Calculated properties

Task: estimate the DFT (r2SCAN) result for Co<sub>2</sub>NbSn (Fm-3m).
Answer: volume of the conventional unit cell 233.8 Å³, number of formula units Z 4 and volume per atom 14.61 Å³

Q: What does DFT-PBEsol give for Pb<sub>2</sub>SnSe<sub>2</sub>Te (I4mm)?
A: The volume of the conventional unit cell (12 atoms) is 354.5 Å³ and the volume per atom is 29.54 Å³.

Task: estimate the DFT (LDA) result for CdHe2TiF6 (Fm-3m).
Answer: volume of the conventional unit cell 516.7 Å³ and number of atoms in the cell 40

Task: estimate the DFT (r2SCAN) result for K<sub>3</sub>H<sub>2</sub>F (P-3m1).
Answer: volume of the conventional unit cell 126.3 Å³ and number of formula units Z 1

Q: What does r2SCAN+rVV10 give for Sc<sub>7</sub>InN<sub>8</sub> (Cmmm)?
A: The volume of the conventional unit cell is 366.8 Å³ and the number of formula units Z is 2.

Q: What does DFT (r2SCAN) give for TaPdPt<sub>2</sub> (I4/mmm)?
A: The volume of the conventional unit cell is 123.2 Å³ and the number of formula units Z is 2.

Q: What does r2SCAN+U give for CoSc<sub>2</sub>TiO<sub>6</sub> (R3)?
A: The volume of the conventional unit cell (hexagonal axes) is 330.6 Å³ and the number of atoms in the cell is 30.

Q: What does PET-OMat-S (machine-learned potential) give for beta-Y<sub>2</sub>Si<sub>2</sub>O<sub>7</sub>?
A: The volume of the conventional unit cell is 293.2 Å³, the number of formula units Z is 2 and the volume per atom is 13.33 Å³.

Task: estimate the DFT-PBEsol result for LaEuV<sub>2</sub>O<sub>8</sub> (I-4m2).
Answer: volume of the conventional unit cell 345.5 Å³, number of formula units Z 2 and volume per atom 14.40 Å³

Q: What does SCAN give for InVO<sub>4</sub>-III?
A: The volume of the conventional unit cell (24 atoms) is 322.8 Å³.

Q: What does DFT (r2SCAN) give for Sm<sub>3</sub>ZrSb<sub>5</sub> (P6<sub>3</sub>/mcm)?
A: The volume of the conventional unit cell is 487.1 Å³ and the number of atoms in the cell is 18.

Q: What does rVV10 give for Ti<sub>3</sub>Sn<sub>2</sub>S<sub>5</sub>Se<sub>5</sub> (P3m1)?
A: The volume of the conventional unit cell is 343.0 Å³ and the number of formula units Z is 1.